First-principles data

| Compound | Space group | Method | Result |
|---|---|---|---|
| orthorhombic HfNbSi | Ima2 | PBEsol | cell volume (12 atoms) 203.7 Å³; volume per atom 16.98 Å³ |
| monoclinic K3TlO3 | P21/c | r²SCAN | cell volume (28 atoms) 582.7 Å³ |
| SrInAlO4 | C2/c | r²SCAN | cell volume 803.0 Å³; number of formula units Z 8 |
| RuIrNiAl3 | P3m1 | BLYP | cell volume 82.33 Å³; number of atoms in the cell 6 |
| Pd4Au3Ga2 | C2/m | r²SCAN | cell volume (18 atoms) 284.9 Å³; volume per atom 15.83 Å³ |
| triclinic Na4SnO4 | P-1 | PBE | cell volume 280.3 Å³; number of formula units Z 2 |
| orthorhombic Zr2FeAu | Pmc21 | HSE06 | cell volume (Z = 2) 146.3 Å³; volume per atom 18.29 Å³ |
| trigonal La2NiPd3Zn3Ge3 | P3m1 | PBE | cell volume 224.2 Å³; number of atoms in the cell 12; volume per atom 18.68 Å³ |
| NiGe3 | Cmce | r²SCAN | cell volume 500.2 Å³; number of atoms in the cell 32 |
| monoclinic Li2SnGeO4 | Cm | PBEsol | cell volume 192.8 Å³; number of atoms in the cell 16 |
| orthorhombic Ga2AlN3 | Imm2 | MACE-MPA-0 (machine-learned potential) | cell volume (Z = 2) 135.9 Å³; volume per atom 11.33 Å³ |
| SrCaBr2 | R-3m | PBEsol | cell volume (hexagonal axes) 454.4 Å³; number of formula units Z 3 |